First-principles data

AgAl$_3$ (Pm-3m, No. 221); DFT-r2SCAN; rms Fermi velocity 14.97 10⁵ m/s; ω$_p$,a 10.51 eV; plasma frequency ω$_p$ along b 10.51 eV; unscreened plasma frequency along c 10.51 eV
LaRhNiZn (R3m, No. 160); HSE03; average volume per atom 19.0 Å3/atom
Ba2YbPuO6 (C2/m, no. 12); DFT-r2SCAN; average volume per atom 16.0 Å3/atom
calcite-type ScBO$_3$; SCAN; theoretical E$_g$ 4.81 eV
ordered In$_{0.2}$Ga$_{0.6}$Al$_{0.2}$N (Imm2, No. 44); DFT-PBEsol; average electron effective mass 0.16 mₑ
CrPd$_5$Ag$_2$ (I4/mmm, No. 139); DFT-r2SCAN; net magnetic moment μ 0.00 μ_B/atom
Ba3La4O9 (R3); DFT-r2SCAN; position of the strongest Raman peak 287 1/cm; percentage of the total Raman spectral area in the strongest line 20; Raman efficiency of the strongest peak 100 ×10⁻⁹ per cm per sr; summed Raman efficiency ΣS_i (all peaks) 510 ×10⁻⁹ per cm per sr; directionally averaged high-frequency permittivity 3.96
OsTeSe (P2$_1$3, No. 198); DFT-HSE06; theoretical E$_g$ 0.67 eV
Y$_4$PdNi(001) surface (C2/c, No. 15), film 5.1 angstroms in thickness; DFT-r2SCAN; mean nearest-neighbour distance 2.635 Å; extent of the slab's atomic coordinates along the surface normal 3.829 Å; shortest interatomic contact 2.615 Å
Mn$_3$Ga$_4$(31-1) surface (C2/m, No. 12); DFT-r2SCAN; surface energy γ 1.12 J/m²
In$_5$B$_2$Sb$_3$As$_4$ (R3m, No. 160); OFR2 (remark: doubtful: it includes the strain energy of another functional's geometry); ΔH$_f$ 0.09 eV per atom
Mg$_2$VTaN$_4$ (P2/m, No. 10); DFT-r2SCAN (remark: doubtful: it includes the strain energy of another functional's geometry); ΔH$_f$ -1.30 eV per atom